[HSE06] W3Mn intermetallic (Cmmm) (remark: another spin order may be lower): total spin moment = 3.26 μB per formula unit
[r2SCAN] Rh4Be5 intermetallic (P-31m): total spin moment = 0.00 μB per formula unit
[r²SCAN+U] Tl3CoCl6 (thallium cobalt chloride) (R-3): total spin moment = 2.16 μB per formula unit
[r2SCAN] Pr2ZnTiO6 (praseodymium zinc titanium oxide) (R-3) (remark: 4f moments left out): total spin moment = 0.00 μB per formula unit
[r2SCAN] Cu2GeMoO6 (P21/m): total spin moment = 0.00 μB per formula unit
[PBE] CaIrSi (calcium iridium silicide) (P4/nmm): total spin moment = 0.00 μB per formula unit
[r2SCAN] TaIr12In3B2 (tantalum iridium indium boride) (R3m): total spin moment = 0.00 μB per formula unit
[r²SCAN+rVV10] Br3NSn3 (P-6): total spin moment = 0.00 μB per formula unit
[r²SCAN+rVV10] CrO56S7Te16 (Pm): total spin moment = 0.00 μB per formula unit
[PBEsol] Fe3Co2O5 (iron cobalt oxide) (R-3m) (remark: another spin order may be lower): total spin moment = 17.95 μB per formula unit
[AM05] FeCoB2 (iron cobalt boride) (Pmn21): total spin moment = 1.13 μB per formula unit
[r2SCAN] UVN3 (uranium vanadium nitride) (Pnma): total spin moment = 1.98 μB per formula unit